Computed values

| crystal | symmetry | case | method | remark | result |
|---|---|---|---|---|---|
| Sc<sub>3</sub>Au<sub>2</sub>Ga<sub>3</sub> | P-62m, no. 189 | - | r²SCAN | - | bare conduction-electron plasma energy E<sub>p</sub> 4.33 eV; lowest bare plasma energy over all polarisations 3.20 eV; lowest volume plasmon energy E<sub>p</sub> 13.34 eV; plasmonic quality factor −ε<sub>1</sub>/ε<sub>2</sub> at 633 nm 0.40; opaque-surface solar absorptance α<sub>sol</sub> 36 %; visible light transmittance of a 10 nm film 27 % |
| Rb<sub>2</sub>NpCl<sub>6</sub> | Fm-3m, no. 225 | - | r2SCAN+U | - | magnetic moment 0.33 μB per atom |
| wurtzite BeO | - | B hopping between interstitial positions, 1- charge state | HSE06 | this method missed its lab check | hopping barrier within the (0 0 1) plane 0.78 eV |
| Ta<sub>3</sub>Nb<sub>4</sub>Fe | P4/mmm, no. 123 | alternating spin-up and spin-down (001) planes | PBEsol | doubtful: differences from other cells or methods may come from unequal k-meshes, smearings or other settings | energy relative to the ferromagnetically initialized state -3.63 meV per Fe atom |
| CdSnTeO<sub>6</sub> | P312, no. 149 | fixed CdGeTeO<sub>6</sub> cell | PBEsol | - | softest optical mode frequency at q = 0 (negative if unstable) 91.53 cm-1 |
| SrBiCr<sub>2</sub>O<sub>6</sub> | P1, no. 1 | - | r2SCAN+U | - | magnetic moment 0.00 μB per atom |
| TlBrCl | Fmm2, no. 42 | - | HSEsol, of the electrons alone, at long wavelengths | - | birefringence Δn 0.133; index of refraction (n) 1.865 |
| ScZr<sub>3</sub>P<sub>4</sub> | P2/c, no. 13 | - | r²SCAN | - | volume-normalized absorption cross section of a small nanosphere in water (400–700 nm) 17 μm²/μm³; volume-normalized absorption cross section of a small nanosphere in water (700–1350 nm) 12 μm²/μm³ |
| InHfSb | P4/nmm | - | r2SCAN+SOC | - | density of states within about 0.2 eV of the Fermi energy 0.298 states/eV per atom |
| Mo<sub>2</sub>Si(111) surface | I4/mcm, no. 140 | - | r²SCAN | - | E<sub>surf</sub> 2.59 J/m^2 |
| C<sub>28</sub>H<sub>16</sub>Cu<sub>2</sub>FeN<sub>12</sub> | P-1, no. 2 | - | r2SCAN+rVV10 | - | repeat distance per layer in the bulk 12.92 Å; minimum interlayer atom–atom distance 2.39 Å |
| Sc<sub>3</sub>AsSeS | Imm2, no. 44 | - | r²SCAN | - | V/N 19.5 Å³/atom |
| Ti5Nb2Pt | I4/mmm | - | r²SCAN | - | logarithmic derivative of the magnetic moment with respect to volume 3.69 |
| Hg<sub>8</sub>SeTe<sub>7</sub> | R3m, no. 160 | - | r²SCAN | - | E<sub>form</sub> -0.19 eV per atom |
| Eu<sub>2</sub>O<sub>2</sub>S | P-3m1, no. 164 | - | r²SCAN | - | mean Bader charge on europium atoms 1.96 e; mean Bader charge on oxygen atoms -1.33 e; mean Bader charge on sulfur atoms -1.27 e |
| NiNb2Te2O10 | P-1 | - | r2SCAN+U | - | unsigned quadrupole coupling constant (QCC) of Nb 61.3 MHz; max. NQR freq. (Nb) 9.78 MHz; V<sub>zz</sub> at the Te nucleus -50.4 ×10²¹ V/m²; asymmetry parameter η of the Te EFG tensor 0.25 |